Calculated properties

Formula & Symmetry & Method & Highest mode slope [cm-1/GPa] & Highest mode Gruneisen parameter & Least Gruneisen parameter of modes from 50 cm-1 & Bulk modulus [GPa] & experiment \\
\hline
hexagonal WSe$_2$ (tungsten(IV) selenide) & P6$_3$mc, No. 186 & r2SCAN+rVV10 & 2.5 & 0.28 & 0.15 & 35 & WSe2 (P63/mmc): bulk modulus = 72 GPa \\